r2SCAN gives Cs2MnCl4 [I4/mmm] (remark: not the ground state) a cell volume V (14 atoms) of 448.5 Å³ and a volume per atom of 32.04 Å³. LDA predicts that TiO2 [P6_422] has a unit cell volume (Z = 3) of 171.8 Å³. PET-OMat-S (machine-learned potential) gives Ti5Al3 [I4/mcm] a unit-cell volume (Z = 4) of 539.2 Å³. r²SCAN+rVV10 gives Na2CaPbCl6 [R3] a volume of the unit cell (hexagonal axes) of 803.7 Å³ and a number of atoms in the cell of 30. rigid-ion Morse (force field) gives Mg3Zn5O8 [P3m1] a volume of the conventional unit cell of 188.6 Å³ and a number of formula units Z of 1. r2SCAN gives ScAlO3 [P6_3cm] a volume of the conventional unit cell (30 atoms) of 307.2 Å³. MACE-MPA-0 (machine-learned potential) gives BaSr2Ca15 [C2/m] a cell volume of 1613 Å³ and a number of atoms in the cell of 36. PET-OMAD-S (machine-learned potential) gives BaMgCuAs2 [I-4m2] a unit cell volume (10 atoms) of 221.7 Å³ and a volume per atom of 22.17 Å³. r²SCAN+U predicts that AcCoO3 [Ibam] has a cell volume (Z = 4) of 248.0 Å³ and a volume per atom of 12.40 Å³. r2SCAN gives ZrNbN [P3m1] a conventional cell volume (Z = 1) of 44.63 Å³. r²SCAN+rVV10 gives BiTe2 [C2/m] a unit cell volume of 842.6 Å³ and a number of formula units Z of 8. optB88-vdW predicts that wurtzite CdTe [P63mc] has a unit-cell volume (Z = 2) of 146.3 Å³. PBEsol predicts that Lu4C3 [I-43d] has a cell volume (Z = 4) of 425.4 Å³. r2SCAN predicts that Ni18SiSb17 [P-62m] has a unit cell volume of 607.3 Å³, a number of formula units Z of 1 and a volume per atom of 16.87 Å³. r2SCAN predicts that BaRu2O5 [P3m1] has a volume of the conventional unit cell (Z = 4) of 403.2 Å³. r2SCAN gives Ru2NiPt3Al6 [Cm] a volume of the conventional unit cell of 323.7 Å³ and a number of atoms in the cell of 24.